Task: estimate the GGA-PBEsol result for In$_{5}$AsP$_{2}$SO$_{2}$ (Pmm2, #25).
Answer: unit cell volume (Z = 1) 272.5 Å³

Q: What does BLYP give for ScPt2 (I4/mmm)?
A: The unit-cell volume is 110.0 Å³, the number of formula units Z is 2 and the volume per atom is 18.33 Å³.